Calculated properties

formula & space group & theory & result \\
\hline
orthorhombic Zr$_7$Ni$_{10}$ & Cmce & r2SCAN & ρλ product along the least favorable axis 28.0 ×10⁻¹⁶ Ω m² \\
ScZn$_8$ & I4/mmm & r2SCAN & ρλ product along the least favorable axis 16.1 ×10⁻¹⁶ Ω m² \\
TiRhAl & P-62m & r2SCAN & ρλ product along the least favorable axis 51.2 ×10⁻¹⁶ Ω m² \\
SrYCuSi$_3$ & Fmmm & r2SCAN & ρλ product along the least favorable axis 40.5 ×10⁻¹⁶ Ω m² \\
Cu13Au2 & P-1 & r2SCAN & ρλ product along the least favorable axis 10.1 ×10⁻¹⁶ Ω m² \\
BaPt$_2$Ga$_5$ & Immm & r2SCAN & ρλ product along the least favorable axis 25.5 ×10⁻¹⁶ Ω m² \\
La$_3$CoGa$_{10}$ & Pmmm & r2SCAN & ρλ product along the least favorable axis 73.7 ×10⁻¹⁶ Ω m² \\
La$_4$Pd$_2$N & C2/m & r2SCAN & ρλ product along the least favorable axis 43.7 ×10⁻¹⁶ Ω m² \\
Ta$_3$NbMn$_2$ & P4/mmm & r2SCAN & ρλ product along the least favorable axis 23.9 ×10⁻¹⁶ Ω m² \\
hexagonal pentatitanium trisilicide & - & r2SCAN & ρλ product along the least favorable axis 26.7 ×10⁻¹⁶ Ω m² \\
HfCu$_8$In$_3$ & R3m & r2SCAN & ρλ product along the least favorable axis 24.8 ×10⁻¹⁶ Ω m² \\
Sc$_5$Pd$_4$Zn & P4/mmm & r2SCAN & ρλ product along the least favorable axis 11.2 ×10⁻¹⁶ Ω m² \\
Pt$_5$Au & P4/mmm & r2SCAN & ρλ product along the least favorable axis 8.88 ×10⁻¹⁶ Ω m²; current spin polarization 5 % \\
Ba$_2$ZnGa & P2$_1$/m & r2SCAN & ρλ product along the least favorable axis 55.8 ×10⁻¹⁶ Ω m²; current spin polarization 6 % \\
U3Co2Si7 & Cmmm & r2SCAN & ρλ product along the least favorable axis 66.0 ×10⁻¹⁶ Ω m² \\
Fe$_2$Ge & P-62m & r2SCAN & ρλ product along the least favorable axis 28.1 ×10⁻¹⁶ Ω m²; current spin polarization 74 % \\
NiPd2Zn9 & P-1 & r2SCAN & ρλ product along the least favorable axis 13.9 ×10⁻¹⁶ Ω m² \\